Calculated properties

We ran PBE on PNbS5 (Pm) and found that its unit cell volume is 201.8 Å³ and its number of atoms in the cell is 7.

When Sc3In2GaN6 (C2/m) is calculated with LDA, the conventional cell volume is 267.6 Å³ and the number of formula units Z is 2.

When TiTa2O7 (P21/c) is calculated with r2SCAN+rVV10, the unit-cell volume is 458.0 Å³, the number of atoms in the cell is 40 and the volume per atom is 11.45 Å³.

We ran r2SCAN on Ag5Ga2Al4 (C2/m) and found that its cell volume is 398.4 Å³ and its number of formula units Z is 2.

When MgGa(BO3)(CO3) (P2/c) is calculated with r2SCAN+rVV10, the cell volume V (Z = 2) is 176.2 Å³.

When CaRhTeO6 (P312) is calculated with r2SCAN, the unit-cell volume is 116.6 Å³ and the number of formula units Z is 1.

We ran r2SCAN on ordered Ta0.5Nb0.5Tc (Fm-3m) and found that its volume of the unit cell (16 atoms) is 255.7 Å³.

When VCu3 (Fm-3m) is calculated with PBEsol, the unit cell volume (16 atoms) is 187.7 Å³.